Simulation summary

Q: What does PET-OMAD-S (machine-learned potential) give for BeZn₄S₅ (space group R3m)?
A: The volume of the unit cell (hexagonal axes) is 546.5 Å³ and the number of atoms in the cell is 30.